At the r2SCAN+rVV10 level, niobium oxide diiodide [C2] (evaluated at temperature T = 300 K) shows a cubic anharmonic force as a percentage of the harmonic force at classical thermal displacements of 17, a percentage of the inverse lifetime of heat-carrying phonons due to four-phonon collisions of 10 and an off-diagonal contribution to lattice thermal conductivity in percent of 1. At the DFT (r2SCAN) level, Al1 N1 O1 Zn1 [Pca2_1] (evaluated at temperature T = 600 K) shows a cubic anharmonic force as a percentage of the harmonic force at classical thermal displacements of 22, a percentage of the inverse lifetime of heat-carrying phonons due to four-phonon collisions of 13 and an off-diagonal contribution to lattice thermal conductivity in percent of 5. According to DFT (r2SCAN), Ba2LaSbO6 [R-3] (at 300 K) has a cubic anharmonic force as a percentage of the harmonic force at classical thermal displacements of 15, a percentage of the inverse lifetime of heat-carrying phonons due to four-phonon collisions of 29 and an off-diagonal contribution to lattice thermal conductivity in percent of 30. At the DFT (r2SCAN) level, Ba3 Bi1 Na1 O6 [R-3c] (evaluated at temperature T = 600 K) shows a cubic anharmonic force as a percentage of the harmonic force at classical thermal displacements of 25, a percentage of the inverse lifetime of heat-carrying phonons due to four-phonon collisions of 12 and an off-diagonal contribution to lattice thermal conductivity in percent of 23. At the DFT (r2SCAN) level, SrBiCuOSe2 [P21/m] (at 300 K) shows a cubic anharmonic force as a percentage of the harmonic force at classical thermal displacements of 22, a percentage of the inverse lifetime of heat-carrying phonons due to four-phonon collisions of 23 and an off-diagonal contribution to lattice thermal conductivity in percent of 17. At the DFT (r2SCAN) level, CuAu-ordered copper aluminum sulfide (evaluated at temperature T = 600 K) shows a cubic anharmonic force as a percentage of the harmonic force at classical thermal displacements of 28, a percentage of the inverse lifetime of heat-carrying phonons due to four-phonon collisions of 26 and an off-diagonal contribution to lattice thermal conductivity in percent of 4. According to r2SCAN+rVV10, ordered InSe0.75S0.25 [P6_3mc] (evaluated at temperature T = 600 K) has a cubic anharmonic force as a percentage of the harmonic force at classical thermal displacements of 27, a percentage of the inverse lifetime of heat-carrying phonons due to four-phonon collisions of 24 and an off-diagonal contribution to lattice thermal conductivity in percent of 2. At the r2SCAN+rVV10 level, EuI2 [Pbca] (at 300 K) shows a cubic anharmonic force as a percentage of the harmonic force at classical thermal displacements of 25, a percentage of the inverse lifetime of heat-carrying phonons due to four-phonon collisions of 9 and an off-diagonal contribution to lattice thermal conductivity in percent of 25. According to DFT (r2SCAN), ordered Mg0.75Hg0.25S [Pmn2_1] (evaluated at temperature T = 300 K) has a cubic anharmonic force as a percentage of the harmonic force at classical thermal displacements of 24, a percentage of the inverse lifetime of heat-carrying phonons due to four-phonon collisions of 22 and an off-diagonal contribution to lattice thermal conductivity in percent of 5. At the DFT (r2SCAN) level, trippkeite copper(II) metaarsenite (evaluated at temperature T = 300 K) shows a cubic anharmonic force as a percentage of the harmonic force at classical thermal displacements of 16, a percentage of the inverse lifetime of heat-carrying phonons due to four-phonon collisions of 31 and an off-diagonal contribution to lattice thermal conductivity in percent of 16. According to r2SCAN+U, Co1 Mg14 O16 Zn1 [P4/mmm] (evaluated at temperature T = 600 K) has a cubic anharmonic force as a percentage of the harmonic force at classical thermal displacements of 19 and a percentage of the inverse lifetime of heat-carrying phonons due to four-phonon collisions of 12. According to DFT (r2SCAN), B19 VPt (evaluated at temperature T = 600 K) has a cubic anharmonic force as a percentage of the harmonic force at classical thermal displacements of 20, a percentage of the inverse lifetime of heat-carrying phonons due to four-phonon collisions of 10 and an off-diagonal contribution to lattice thermal conductivity in percent of 1. At the DFT (r2SCAN) level, ordered Ga1.75Al0.25O3 [P-1] (evaluated at temperature T = 300 K) shows a cubic anharmonic force as a percentage of the harmonic force at classical thermal displacements of 14 and a percentage of the inverse lifetime of heat-carrying phonons due to four-phonon collisions of 3. According to r2SCAN+rVV10, Cu2 Mn1 Si1 Te4 [I-42m] (evaluated at temperature T = 600 K) has a cubic anharmonic force as a percentage of the harmonic force at classical thermal displacements of 30, a percentage of the inverse lifetime of heat-carrying phonons due to four-phonon collisions of 28 and an off-diagonal contribution to lattice thermal conductivity in percent of 4. According to DFT (r2SCAN), Cu2 Hg1 Se4 Si1 [Pmn2_1] (evaluated at temperature T = 300 K) has a cubic anharmonic force as a percentage of the harmonic force at classical thermal displacements of 22, a percentage of the inverse lifetime of heat-carrying phonons due to four-phonon collisions of 28 and an off-diagonal contribution to lattice thermal conductivity in percent of 10. According to DFT (r2SCAN), MgScGaO4 [Imma] (at 600 K) has a cubic anharmonic force as a percentage of the harmonic force at classical thermal displacements of 23, a percentage of the inverse lifetime of heat-carrying phonons due to four-phonon collisions of 7 and an off-diagonal contribution to lattice thermal conductivity in percent of 6.